First-principles data

Task: estimate the r2SCAN+rVV10 result for Ag₂AsPS₄ in No. 1 (T/K = 300).
Answer: median speed of the phonons responsible for heat conduction along the easiest heat-flow direction 1.4 km/s and median lifetime of the phonons responsible for heat conduction along the easiest heat-flow direction 10 ps

Q: What does r2SCAN give for La₃ScS₆ in No. 58 (T/K = 600)?
A: The v_median of heat carriers along the axis of smallest κ is 1.8 km/s and the median lifetime of heat-carrying phonons along the direction of lowest thermal conductivity is 5.9 ps.

Task: estimate the r2SCAN+rVV10 result for SnP₂Se₃S₃ in No. 146 (T/K = 300).
Answer: median speed of the phonons responsible for heat conduction along the easiest heat-flow direction 2.0 km/s and median lifetime of the phonons responsible for heat conduction along the easiest heat-flow direction 26 ps

Task: estimate the r2SCAN+rVV10 result for InSnSe in No. 164 (T/K = 600).
Answer: median speed of the phonons responsible for heat conduction along the easiest heat-flow direction 1.2 km/s and median lifetime of the phonons responsible for heat conduction along the easiest heat-flow direction 8.3 ps

Q: What does r2SCAN give for CuB₂S₄O₁₆ in No. 2 (T/K = 300)?
A: The median speed of the phonons responsible for heat conduction along the easiest heat-flow direction is 1.8 km/s.

Q: What does r2SCAN+rVV10 give for gallium monosulfide (GaS) in No. 187 (T/K = 600)?
A: The v_median of heat carriers along the axis of smallest κ is 1.4 km/s and the median lifetime of heat-carrying phonons along the direction of lowest thermal conductivity is 31 ps.

Task: estimate the r2SCAN result for PbO2 in I41/amd (at 300 K).
Answer: v_median of heat carriers along the axis of smallest κ 1.6 km/s and median lifetime of heat-carrying phonons along the direction of lowest thermal conductivity 6.8 ps

Task: estimate the r2SCAN+U result for CrSiF₆ in No. 2 (T/K = 600).
Answer: v_median of heat carriers along the axis of smallest κ 2.7 km/s and median lifetime of heat-carrying phonons along the direction of lowest thermal conductivity 1.3 ps

Task: estimate the r2SCAN+rVV10 result for W₃MoSe₈ in No. 187 (T/K = 600).
Answer: v_median of heat carriers along the axis of smallest κ 1.3 km/s and median lifetime of heat-carrying phonons along the direction of lowest thermal conductivity 110 ps

Q: What does r2SCAN give for tellurium pentoxide (Te₂O₅) in No. 4 (T/K = 600)?
A: The median speed of the phonons responsible for heat conduction along the easiest heat-flow direction is 2.0 km/s and the median lifetime of the phonons responsible for heat conduction along the easiest heat-flow direction is 7.8 ps.

Q: What does r2SCAN+rVV10 give for Ca₂Ga₂O₂Se₃ in No. 164 (T/K = 300)?
A: The v_median of heat carriers along the axis of smallest κ is 1.1 km/s and the median lifetime of heat-carrying phonons along the direction of lowest thermal conductivity is 85 ps.

Q: What does r2SCAN give for scandium(III) selenite (Sc₂(SeO₃)₃) in No. 176 (T/K = 300)?
A: The median group velocity of heat-carrying phonons is 2.0 km/s.